{"compound": "Ag2 Al1 Ti1", "space_group": "P4/mmm", "system": "lattice fixed to that of TiCu₂Al", "method": "HISS", "density of states within about 0.2 eV of the Fermi level [states/eV per atom]": 0.551, "mean Fermi velocity [10⁵ m/s]": 5.756}
{"compound": "Cd2Zn3Se2Te3", "space_group": "Cm", "system": "(010) surface, 8.6 Å film", "method": "PBEsol+D3", "surface electron affinity [eV]": 3.63}
{"compound": "Al3 N5 Sc2", "space_group": "Imm2", "method": "MACE-MPA-0 (machine-learned potential)", "shear modulus (Hill average) [GPa]": 65.85, "Young's modulus (Hill average) [GPa]": 174.3, "Poisson's ratio (Hill average)": 0.323, "longitudinal speed of sound in a polycrystal [km/s]": 8.754, "transverse speed of sound in a polycrystal [km/s]": 4.475, "elastic Debye temperature [K]": 649.0}
{"compound": "Cu1 Ga1 Se3 Zn1", "space_group": "Cm", "method": "r2SCAN", "highest polar longitudinal frequency [cm-1]": 278}
{"compound": "monolayer PdS2 on TaS2", "method": "r²SCAN+rVV10 with HSE06 band edges", "remark": "this method failed a lab check: a barrier's change between two contacts, against spectra", "electron barrier [eV]": 1.605, "hole barrier [eV]": 0.632}
{"compound": "Au2 La1 Zn5", "space_group": "Immm", "method": "r2SCAN", "unscreened plasma energy of free electrons [eV]": 5.62, "least unscreened plasma energy over polarisations [eV]": 4.73, "lowest plasmon [eV]": 11.85, "plasmonic quality −ε1/ε2 at 633 nm": 0.70, "sunlight absorbed by an opaque piece [%]": 29, "daylight through a 10 nm film [%]": 23}
{"compound": "At3 Cs1 Ti1", "space_group": "P6₃/mmc", "method": "r²SCAN+rVV10 shifted to the HSE06 gap", "refractive index at 589 nm (across c)": 2.15, "refractive index at 589 nm (along c)": 2.21}
{"compound": "Tm5Co4Si14", "space_group": "P21/c", "method": "r2SCAN", "remark": "4f levels left out", "calculated band gap [eV]": 0.00}
{"compound": "Na2HfBr6", "space_group": "C2/m", "method": "r2SCAN", "lowest optical phonon at the zone centre (negative if imaginary) [cm⁻¹]": 34.26, "mean electronic relative permittivity": 3.185, "long-wavelength refractive index (mean over directions)": 1.785}
{"compound": "Cd2 Mg3 Se6 Zn1", "space_group": "P3m1", "system": "Se-site Bi (next to 1 Mg and 3 Zn), 1 out of 24", "method": "r2SCAN", "lattice constant a [Å]": 4.230, "lattice constant c [Å]": 20.84, "mean distance from the doped site to its 4 nearest neighbours [Å]": 2.754, "change in volume per atom [%]": 1.351}
{"compound": "HgMg2Zn2STe4", "space_group": "P1", "method": "r2SCAN", "hole mass (harmonic mean over directions) [m_e]": 0.350}
{"compound": "Cu1 Ga8 Pd2", "space_group": "C2/m", "method": "r2SCAN", "field gradient Vzz (Pd) [×10²¹ V/m²]": -1.98, "field gradient's asymmetry (Pd)": 0.24, "quadrupole coupling size (Pd) [MHz]": 31.6, "highest NQR line (Pd) [MHz]": 9.39, "field gradient Vzz (Cu) [×10²¹ V/m²]": -3.74, "field gradient's asymmetry (Cu)": 0.10}
{"compound": "La2 Mn2 O7", "space_group": "Fd-3m", "method": "r²SCAN+U", "bulk over shear modulus": 1.92, "longitudinal sound speed [km/s]": 7.01, "transverse sound speed [km/s]": 3.89, "mean sound speed [km/s]": 4.33, "Debye temperature [K]": 558, "minimum lattice thermal conductivity [W/(m K)]": 1.5}
{"compound": "Au1 Ca2 Ge4 Ir3", "space_group": "P-4m2", "method": "r2SCAN", "states at the Fermi level [per eV per atom]": 0.54}
{"compound": "MgPaF6", "space_group": "I4/m", "method": "r2SCAN", "magnetisation [T]": 0.082}
{"compound": "B1 Bi1 O5 Ti1", "space_group": "C2/c", "method": "r2SCAN", "energy above hull [meV/atom]": 92, "cohesive energy [eV/atom]": 5.82, "density [g/cm³]": 6.68, "formation energy with spin-orbit coupling [eV/atom]": -2.336}